Calculated properties

formula, symmetry, functional, G [GPa], Young's modulus [GPa], Poisson ratio, mass per unit volume [g/cm^3], bulk modulus under hydrostatic loading [GPa], AU, experiment
Ba3CaSb2O9, "P-3m1, #164", r2SCAN, 81.7, 202, 0.24, 6.37, 127, 0.02, -
Sc4TiRh5, "P4/mmm, #123", r2SCAN, 50.5, 137, 0.35, 7.61, 155, 0.17, -
Ca3Mn(SO4)2(OH)6·3H2O, "P63/mmc, #194", r2SCAN+U, 31.0, 78.8, 0.27, 2.58, 55.4, 0.24, "Ca3Mn(SO4)2(OH)6(H2O)3 (despujolsite, P-62c): density 2.54 g/cm³ (X-ray density from cell)"
Ba2Cu3MgF14, "P-1, #2", r2SCAN, 26.7, 71.0, 0.33, 4.96, 66.1, 1.0, -